Simulation summary

compound & symmetry & case & theory & remark & result \\
\hline
film of As$_{2}$Te$_{3}$(100) on Sr$_{2}$Si(001) & - & - & r2SCAN+rVV10 with HSE06 band edges & - & valence offset (film less substrate) -0.33 eV; conduction offset (film less substrate) -0.46 eV \\
BaAuH$_{2}$ & P2$_{1}$/c, monoclinic & - & r2SCAN shifted to the HSE06 gap & - & refractive index at long wavelengths 2.56; electronic permittivity 6.57; refractive index at 589 nm 2.94; birefringence at long wavelengths 0.152; birefringence at 589 nm 0.339; onset of direct absorption at 1 per μm 2.27 eV \\
Ag$_{2}$AuAsS$_{4}$ & I-4, tetragonal & conduction-band electrons & HSE06 with spin–orbit coupling & - & Seebeck coefficient at 600 K (doping 1e+18 per cm³) -340 μV/K; Seebeck coefficient at 600 K (doping 1e+19 per cm³) -162 μV/K; Seebeck coefficient at 600 K (doping 1e+20 per cm³) -57 μV/K \\
Y$_{2}$Zn$_{2}$Te & R-3m, rhombohedral & - & r2SCAN & - & wavelength (dip in reflectance) 550 nm; reflectance (dip in reflectance) 28 % \\
NbWMo$_{2}$Si$_{8}$ & I4/mmm, tetragonal & neutral point defect V$_{\mathrm{Si}}$ (next to 4 Mo, 1 Nb and 5 Si), 24-atom supercell, referenced to the pure elements & PBEsol & - & formation energy 3.36 eV \\
MoGaAl & P-1, triclinic & - & r2SCAN & - & reflectance (450 nm) 47 %; reflectance (550 nm) 51 %; reflectance (633 nm) 51 %; reflectance (650 nm) 51 % \\
Cu2BeSiTe4 & I-42m & Sm on Cu's site, in the growth that favours it most & r2SCAN+rVV10 with HSE06 band edges & further charges may be stable & formation energy with Fermi level in mid gap 3.25 eV \\
BaHgSe$_{2}$ & Pmc2$_{1}$, orthorhombic & point defect Ba$_{\mathrm{i}}$, in the growth regime where the defect forms most readily & r2SCAN+rVV10 with HSE06 band edges & further charges may be stable & formation energy with Fermi level at valence band top (charge +2) 0.10 eV; formation energy with Fermi level at valence band top (charge 0) 1.93 eV \\
V3Ni2 & I4/mmm & -1% uniaxial strain along [001] & MEAM (force field) & - & energy relative to the unstrained cell 1.043 meV/atom; uniaxial stress, positive in tension -2.626 GPa \\
Fe$_{5}$(TeO$_{3}$)$_{6}$Cl$_{2}$ & P1, triclinic & - & r2SCAN+U+rVV10 & - & bulk modulus 66 GPa \\
NbV$_{2}$Se$_{2}$S$_{4}$ & P3m1, trigonal & - & r2SCAN+rVV10 & - & states at the Fermi level 0.18 per eV per atom \\
PbFCl-type barium hydride bromide & - & at T = 300 K & r2SCAN+rVV10 & - & cubic forces at classical thermal displacements percent of harmonic 21; four phonon percent of heat carrying phonons scattering 20; tunnelling percent of conductivity 3 \\
breithauptite (nickel monoantimonide) & P6$_{3}$/mmc, hexagonal & - & r2SCAN & - & field gradient Vzz (Ni) -3.02 ×10²¹ V/m²; field gradient's asymmetry (Ni) 0.00; quadrupole coupling size (Ni) 11.8 MHz; highest NQR line (Ni) 5.92 MHz; field gradient Vzz (Sb) 8.86 ×10²¹ V/m²; field gradient's asymmetry (Sb) 0.00 \\
Pd$_{4}$SnB & Cmc2$_{1}$, orthorhombic & - & r2SCAN & - & field gradient Vzz (Sn) 16.7 ×10²¹ V/m²; field gradient's asymmetry (Sn) 0.16; field gradient Vzz (B) 0.41 ×10²¹ V/m²; field gradient's asymmetry (B) 0.40; quadrupole coupling size (B) 0.405 MHz; highest NQR line (B) 0.208 MHz \\
ZrNbAs & Pnma, orthorhombic & - & r2SCAN & - & reflectance (450 nm) 49 %; reflectance (550 nm) 54 %; reflectance (633 nm) 54 %; reflectance (650 nm) 54 % \\
Y3Mg3PdCuAu & P-6 & - & r2SCAN & - & field gradient Vzz (Pd) 9.36 ×10²¹ V/m²; field gradient's asymmetry (Pd) 0.00; quadrupole coupling size (Pd) 149 MHz; highest NQR line (Pd) 44.8 MHz; field gradient Vzz (Cu) 0.68 ×10²¹ V/m²; field gradient's asymmetry (Cu) 0.00 \\
amorphous Si$_{0.64}$Ti$_{0.25}$Al$_{0.11}$O$_{x}$ & - & - & r2SCAN & a learned potential made the glass & static dielectric constant 5.593 \\
NaLiTa$_{2}$O$_{6}$ & R3, rhombohedral & ordered, space group R3, 23% unlike pairs & SevenNet-l3i5+D3(BJ) (machine-learned potential) & - & energy relative to the R3 order with 100% unlike pairs 185.8 meV/atom \\
caesium gadolinium sulfate & R32, rhombohedral & - & r2SCAN & - & volume 17.1 Å³ per atom \\
WO(P$_{2}$O$_{7}$) & C2/m, monoclinic & point defect H$_{\mathrm{i}}$ & HSE06 & further charges may be stable & transition level above valence band (+1/0) 2.79 eV; transition level below conduction band (+1/0) 0.81 eV \\
BaSrAuAs & F-43m & - & MS2 & - & hole mass (harmonic mean over directions) 0.221 m_e \\
Ag$_{2}$HgSiSe$_{4}$ & I-42m, tetragonal & - & r2SCAN & - & calculated band gap 0.30 eV \\
Sc$_{2}$BiTe & Pbcm, orthorhombic & - & r2SCAN+rVV10 & - & shear modulus 40.5 GPa; Young's modulus 101 GPa; Poisson ratio 0.25; density 6.71 g/cm³; hydrostatic bulk modulus 66.3 GPa; universal anisotropy index 0.63 \\
Hf$_{2}$CrN$_{3}$ & Immm, orthorhombic & (001) facet, d$_{slab}$ = 4.6 Å & PBEsol & - & largest spin moment on one atom 2.295 μB \\